Formula, Symmetry, Functional, Result
ThPbF6, P2/c, r2SCAN+rVV10, volume of the conventional unit cell (Z = 2) 249.1 Å³
ZnCdRb2F6, Fm-3m, optB88-vdW, volume of the conventional unit cell (40 atoms) 636.1 Å³